Computed values

At the r2SCAN+rVV10 level, melt-quenched amorphous Si-Mg-B-O-N (cation ratio Si:Mg:B = 61:23:16, N/(N+O) = 0.47) (remark: a learned potential made the glass) shows a high-frequency relative permittivity (ε∞) of 3.11 and a static dielectric constant of 7.64.

According to r2SCAN+rVV10, melt-quenched amorphous Ge–Sb–Se (7 at.% Ge, 10 at.% Sb and 83 at.% Se) (remark: a learned potential made the glass) has a high-frequency relative permittivity (ε∞) of 8.16 and a static dielectric constant of 13.0.

According to r2SCAN+rVV10, melt-quenched amorphous SnGeWOx (Sn:Ge:W = 51:29:20) (remark: a learned potential made the glass) has a high-frequency relative permittivity (ε∞) of 3.67 and a static dielectric constant of 11.9.

According to r2SCAN+rVV10, melt-quenched amorphous Si-Ca-B-O-N (cation ratio Si:Ca:B = 70:24:6, N/(N+O) = 0.68) (remark: a learned potential made the glass) has a high-frequency relative permittivity (ε∞) of 3.55 and a static dielectric constant of 9.40.

According to r2SCAN+rVV10, amorphous Si71P15Al14 oxide (remark: a learned potential made the glass; the cells have voids) has a high-frequency relative permittivity (ε∞) of 2.21 and a static dielectric constant of 4.16.

At the r2SCAN+rVV10 level, melt-quenched amorphous ZrHfLaMgOx (Zr:Hf:La:Mg = 36:26:26:12) (remark: a learned potential made the glass) shows a high-frequency relative permittivity (ε∞) of 4.30 and a static dielectric constant of 22.7.

At the r2SCAN+rVV10 level, melt-quenched amorphous TaHfLaOx (Ta:Hf:La = 73:19:8) (remark: a learned potential made the glass) shows a high-frequency relative permittivity (ε∞) of 4.26 and a static dielectric constant of 18.8.

At the r2SCAN+rVV10 level, melt-quenched amorphous SnAlOx (Sn:Al = 71:29) (remark: a learned potential made the glass) shows a high-frequency relative permittivity (ε∞) of 3.95 and a static dielectric constant of 13.9.

According to r2SCAN+rVV10, melt-quenched amorphous LuO (atomic ratio Lu:O = 40:60) (remark: a learned potential made the glass) has a high-frequency relative permittivity (ε∞) of 3.94 and a static dielectric constant of 16.0.

According to r2SCAN+rVV10, melt-quenched amorphous Ge–Te–S (31 at.% Ge, 33 at.% Te and 36 at.% S) (remark: a learned potential made the glass) has a high-frequency relative permittivity (ε∞) of 8.82 and a static dielectric constant of 15.9.

At the r2SCAN+rVV10 level, melt-quenched amorphous HfMgOx (Hf:Mg = 67:33) (remark: a learned potential made the glass) shows a high-frequency relative permittivity (ε∞) of 3.99 and a static dielectric constant of 18.0.

At the r2SCAN+rVV10 level, melt-quenched amorphous AlTaZrSiOx (Al:Ta:Zr:Si = 40:37:18:5) (remark: a learned potential made the glass) shows a high-frequency relative permittivity (ε∞) of 3.73 and a static dielectric constant of 13.5.

According to r2SCAN+rVV10, melt-quenched amorphous HfAlSiOx (Hf:Al:Si = 39:34:27) (remark: a learned potential made the glass) has a high-frequency relative permittivity (ε∞) of 3.22 and a static dielectric constant of 10.2.

At the r2SCAN+rVV10 level, melt-quenched amorphous Hf-La-Zr-O-N (cation ratio Hf:La:Zr = 50:39:11, N/(N+O) = 0.13) (remark: a learned potential made the glass) shows a high-frequency relative permittivity (ε∞) of 4.71 and a static dielectric constant of 23.2.